Computed values

- NiAs-type IrSn, (11-20) biaxial strain, ε = -0.75%: LDA (VWN) electronic density of states near the Fermi level (within about 0.2 eV) 0.407 states/eV per atom, mean carrier speed at the Fermi energy 7.495 10⁵ m/s
- CdAg3 (P63/mmc): DFT-PBEsol electronic density of states near the Fermi level (within about 0.2 eV) 0.245 states/eV per atom